Simulation summary

r2SCAN run on Bi₃YO₄Se₂ in No. 38 (remark: doubtful) finished: average electron effective mass = 0.36 m_e